Simulation summary

Within r²SCAN, cubic actinium niobium oxide (Ac2Nb2O7) (Fd-3m, No. 227) is found to have a unit cell volume of 1287 Å³ and a number of atoms in the cell of 88.
monoclinic tantalum niobium oxide (Ta2NbO8) (C2, No. 5) was studied in r²SCAN, where its unit cell volume (44 atoms) equals 585.2 Å³.
Within r2SCAN+rVV10, triclinic C6H11N7O4 (P-1, No. 2) is found to have a unit cell volume (Z = 2) of 466.5 Å³.
Within MS2, tetragonal barium iridium phosphide (BaIr2P2) (I4/mmm, No. 139) is found to have a unit cell volume (Z = 2) of 196.5 Å³.
rhodochrosite (MnCO3) (R-3c, No. 167) was studied in rev-vdW-DF2, where its unit cell volume (hexagonal axes, 30 atoms) equals 306.0 Å³.
NbRh2Pt6 (C2/m) was studied in r²SCAN, where its unit cell volume equals 272.2 Å³ and its number of atoms in the cell equals 18.
Within PBE, orthorhombic hafnium zirconium titanium oxide (HfZrTi2O8) (C222, No. 21) is found to have a unit cell volume of 312.9 Å³ and a number of formula units Z of 2.
monoclinic strontium gallium phosphide (Sr3Ga2P4) (C2/c, No. 15) was studied in HSE06, where its unit cell volume equals 897.8 Å³ and its number of formula units Z equals 4.